Within PBE, DyCr2BP in Cmcm, No. 63 is found to have a cell volume (20 atoms) of 280.2 Å³.
Within r2SCAN, LiIr2Al in Fm-3m, No. 225 is found to have a cell volume V of 203.0 Å³, a number of atoms in the cell of 16 and a volume per atom of 12.69 Å³.
NaSnF3 in P63mc, No. 186 was studied in r2SCAN, where its unit cell volume equals 177.0 Å³ and its number of atoms in the cell equals 10.
Within r2SCAN+rVV10, Nd3Au3Bi4 in I-43d is found to have a volume of the conventional unit cell of 1068 Å³ and a number of atoms in the cell of 40.
Heusler Ru2HfSn in Fm-3m, No. 225 was studied in PBE0, where its unit cell volume equals 260.5 Å³, its number of atoms in the cell equals 16 and its volume per atom equals 16.28 Å³.
Within r2SCAN, BaNb2O6 in P-31m is found to have a unit cell volume of 140.5 Å³, a number of atoms in the cell of 9 and a volume per atom of 15.62 Å³.
Within WC, ScSb in Pm-3m is found to have a cell volume V of 45.57 Å³ and a number of formula units Z of 1.
Within HISS, NbRu2Cu in P4/mmm, No. 123 is found to have a volume of the unit cell (4 atoms) of 54.90 Å³ and a volume per atom of 13.73 Å³.